Task: estimate the r2SCAN result for BaIrIn6 intermetallic (P4/mmm, tetragonal).
Answer: wavelength at the reflectance minimum 700 nm and dip reflectivity R_dip 49 %

Q: What does r2SCAN+rVV10 give for monoclinic telluric acid (H6TeO6)?
A: The O 2p electron count per atom (filled states) is 5.0 and the band center ε_2p − E_VBM of occupied O states is -2.48 eV.